Simulation summary

Compound & Space group & Theory & Result \\
\hline
Bi₂CaO₄ & Fd3̄m & AM05 & cell volume V 975.0 Å³; number of formula units Z 8; volume per atom 17.41 Å³ \\
GeLi₂MgSSe₃ & P1 & TPSS & unit cell volume 191.6 Å³; number of atoms in the cell 8 \\
SiSn & P3m1 & WC & cell volume V 160.3 Å³; number of formula units Z 3 \\
GePdSb & P2₁3 & DFT-r2SCAN & conventional cell volume 249.4 Å³; number of formula units Z 4 \\
CsLiAmO3 & Cmcm & DFT-r2SCAN & cell volume (Z = 4) 411.1 Å³; volume per atom 17.13 Å³ \\
Ge₂Ta & I4/mmm & DFT-r2SCAN & cell volume V (Z = 2) 96.53 Å³ \\
LaMnO₃ & P6₃/mmc & r2SCAN+U & unit-cell volume 143.1 Å³; number of formula units Z 2 \\
GaLa₂NiSb₄ & P4̄m2 & PET-OMat-S (machine-learned potential) & volume of the unit cell (8 atoms) 203.7 Å³; volume per atom 25.47 Å³ \\
L11 CuNi & R3̄m & CHGNet 0.3.0 (machine-learned potential) & unit-cell volume (hexagonal axes, Z = 3) 67.20 Å³ \\
AuBaCdGe₂ & I4̄m2 & DFT-PBEsol & volume of the conventional unit cell 228.7 Å³; number of formula units Z 2 \\
LiSbTe2 & R-3m & vdW-DF-cx & conventional cell volume (hexagonal axes) 332.2 Å³; number of formula units Z 3 \\
Co₇GeSi & P3m1 & DFT-PBE & cell volume 100.3 Å³; number of atoms in the cell 9 \\
Hf3ZrN4 & P-6m2 & SevenNet-0 (machine-learned potential) & unit cell volume 94.74 Å³; number of formula units Z 1 \\
AsBi & R3m & DFT-PBE & unit cell volume (hexagonal axes) 173.7 Å³; number of formula units Z 3 \\
CaLaRu2Sn2 & P4mm & DFT-r2SCAN & volume of the conventional unit cell 147.1 Å³; number of atoms in the cell 6 \\
Al₃AuPt₂Th₃ & P6̄2m & DFT-r2SCAN & unit-cell volume 196.0 Å³; number of formula units Z 1 \\